1. Ba3GaS4Cl in Pnma, no. 62: r2SCAN+rVV10 magnitude of C_Q(Cl) 4.31 MHz, highest zero-field quadrupole resonance frequency of the Cl nuclei 2.45 MHz
2. CoMnTeO6 in P4_2nm, no. 102: r2SCAN+U effective mass of electrons 0.59 m0